First-principles data

- ZnLaPtAu (R3m): PET-MAD-S 1.6 (machine-learned potential) formation energy -0.86 eV/atom